Simulation summary

| Crystal | Symmetry | System | Functional | Remark | Result |
|---|---|---|---|---|---|
| Hf2Cu2Zn15 | #166 | - | r²SCAN | - | Hf 5d partial density of states at the Fermi level per eV per Hf atom 0.95; Cu 3d partial density of states at the Fermi level per eV per Cu atom 0.064; Zn 3d partial density of states at the Fermi level per eV per Zn atom 0.007 |
| YBiO3 | #62 | yttrium-site zirconium (Zr(Y)), defect formation energy minimized over growth conditions | r²SCAN with HSE06 band edges | - | formation energy with the Fermi level at midgap 0.86 eV |
| ScMgCo4B4 | #123 | - | r²SCAN | - | per-atom electron population of the occupied Sc(3d) states 1.8; normalized first moment of the occupied Sc 3d projected density of states about E_F -3.21 eV; per-atom electron population of the occupied Co(3d) states 7.9; normalized first moment of the occupied Co 3d projected density of states about E_F -2.29 eV; per-atom electron population of the occupied B(2p) states 2.7; normalized first moment of the occupied B 2p projected density of states about E_F -3.95 eV |
| Mg4Pt15In | #123 | - | r²SCAN | - | unscreened Drude plasma frequency ħω_p 5.14 eV; minimum unscreened ħω_p over polarizations 4.28 eV; position of the lowest plasmon resonance 19.83 eV; −ε_1/ε_2 at 633 nm 0.15; α_s (opaque sample) 32 %; visible transmittance T_vis at a film thickness of 10 nm 15 % |
| Ta3Mn4Al | #123 | - | r²SCAN | - | volume dependence of the magnetic moment, ∂ln m/∂ln V 0.96; bulk modulus (K) 173 GPa |
| BaSr7Nb8O24 | #221 | - | HSE06 | - | calculated band gap 0.0 eV |
| TiTaNiSi5 | #123 | - | PBEsol+DMFT | - | largest lasting magnetic moment of any d shell in the paramagnetic regime 0.091 Bohr magnetons; maximum short-time (τ = 0) d-shell moment 1.643 Bohr magnetons; m*/m_band 1.072 |
| GaAlN2 | #156 | temp. 600 K | r²SCAN | - | κ_L along a 85 W/(m K); κ_lat (b axis) 85 W/(m K); lattice part of the thermal conductivity along c 52 W/(m K) |
| Tl3TiSb3S8 | #166 | - | r²SCAN+rVV10 | - | m_e* (∥ ab) 0.22 m₀; electron effective mass along the c axis 0.19 m₀ |
| Ba2BiTaS6 | #12 | - | r²SCAN+rVV10 shifted to the HSE06 gap | - | refractive index n along [010] at λ = 589 nm 3.98; real part of the refractive index for E ∥ c at 589 nm 4.17; refractive index at 589 nm normal to the bc plane 4.69 |
| W15Te6Se10S14 | #174 | - | r²SCAN+rVV10 | - | formation enthalpy -0.6 eV/atom |
| Ag2VF6 | #14 | - | r²SCAN+U | - | calculated min. direct gap 1.39 eV |
| NbNi2Ru | #123 | - | r²SCAN | - | Nb 4d partial density of states at the Fermi level per eV per Nb atom 0.22; Ni 3d partial density of states at the Fermi level per eV per Ni atom 0.80; Ru 4d partial density of states at the Fermi level per eV per Ru atom 0.60 |
| Sr2HfTaO6 | Fm-3m | - | r²SCAN | - | wavelength at the reflectance minimum 560 nm; reflectance at the dip minimum 1 % |
| Rb2CuNiO4 | #43 | - | r²SCAN+U | - | hull distance 99 meV per atom; mass density 3.50 g/cm³ |
| CeAu4Cd2 | I4/mmm | - | r²SCAN | - | per-atom electron population of the occupied Cd(4d) states 10; normalized first moment of the occupied Cd 4d projected density of states about E_F -9.35 eV |
| Ba3MnSn2O9 | #164 | temp. 600 K | r²SCAN+U | - | median mean free path (MFP) of heat-conducting phonons 21 nm; median group velocity v_g of the heat carriers 3.3 km/s; median lifetime of the phonons responsible for heat conduction 5.7 ps |
| Bi2S2Se | #166 | - | PET-OMat-S+D3(BJ) (machine-learned potential) | - | C44 18.08 GPa; polycrystalline Poisson's ratio ν (Hill average) 0.283 |
| BaSr3Sb2O | #107 | - | r²SCAN+rVV10 and r²SCAN | - | elastic modulus c11 88.3 GPa; elastic modulus c12 25.1 GPa; elastic modulus c13 23.2 GPa; elastic modulus c33 64.2 GPa; elastic modulus c44 23.2 GPa; elastic modulus c66 38.7 GPa |
| AuPS4 | #2 | electrons as charge carriers | r²SCAN+SOC | The undoped crystal's own electrons and holes change the coefficient by 10 μV/K or more up to 10¹⁸ per cm³ at 900 K, and the second set's often at heavier doping and lower temperature too. Those values hang on the gap, and on giving electrons and holes the same relaxation time. r2SCAN usually makes a gap too narrow. HSE06 gives these bands a gap of 1.90 eV | peak thermoelectric power factor per relaxation time at 300 K 7.7 ×10¹⁰ W/(m K² s); peak thermoelectric power factor per relaxation time at 600 K 19 ×10¹⁰ W/(m K² s); peak thermoelectric power factor per relaxation time at 900 K 25 ×10¹⁰ W/(m K² s) |
| Ho3Pd4Ge4 | #71 | - | r²SCAN | - | formation enthalpy -1.0 eV/atom |
| TlPF6 | #166 | - | r²SCAN shifted to the HSE06 gap+SOC | - | RI at 589 nm (polarization ⊥ c) 1.54; real part of the refractive index for E ∥ c at 589 nm 1.55 |
| CdNbPt2 | #123 | using the MgNbPt2 cell parameters | SCAN+rVV10 | doubtful | mean magnitude of the group velocity on the Fermi surface 6.484 10⁵ m/s |
| WAlSi | Fdd2 | - | r²SCAN | - | ħω_p 3.56 eV; r.m.s. Fermi speed 4.07 ×10⁵ m/s; ρλ 16.4 ×10⁻¹⁶ Ω m²; minimum plasma energy ħω_p 3.21 eV; largest principal plasma frequency 3.77 eV; figure of merit ρλ along the optimal transport axis 14.5 ×10⁻¹⁶ Ω m² |